Simulation summary

At the LDA level, Al₃In in Pm3̄m, cubic shows a unit cell volume of 72.74 Å³ and a number of formula units Z of 1.

At the HSE06 level, CSi in Amm2, orthorhombic shows a unit cell volume (Z = 8) of 174.7 Å³.